Calculated properties

- FeMnLaSi2 (I-4m2, #119): DFT-r2SCAN (remark: other calculations of this phase find no net moment) net magnetic moment 6.14 μB/formula unit
- Hf5BN4 (I4/m, #87): DFT-r2SCAN net magnetic moment 0.00 μB/formula unit
- Rb2RuCl4Br2 (I4/mmm): DFT (LDA) (remark: other calculations of this phase find no net moment) net magnetic moment 2.02 μB/formula unit
- Sn5SbTe4 (R-3m, #166): r2SCAN+rVV10 net magnetic moment 0.00 μB/formula unit
- MoV2S4Se2 (P3m1, #156): rev-vdW-DF2 (remark: other calculations of this phase find no net moment) net magnetic moment 1.49 μB/formula unit
- MgZnGe2As4 (I-4): r2SCAN+rVV10 net magnetic moment 0.00 μB/formula unit
- FeC2N2S2 (C2/m, #12): PBEsol+SOC (remark: not the ground state) net magnetic moment 4.00 μB/formula unit
- Ta5VS4 (Aem2): DFT-r2SCAN net magnetic moment 0.00 μB/formula unit